Crystal, Symmetry, Functional, Abbe number from the HSE06 band structure, ε∞ (HSE06-IPA), Optical absorption coefficient at 193 nm (HSE06 bands) [per μm]
rubidium manganese fluoride Rb3MnF7, P4/mbm, HSE06 with independent particles, 49.4, 2.24, 10.68
high-temperature clinopyroxene LiCrSi2O6, -, HSE06 with independent particles, 52.5, 2.96, 14.64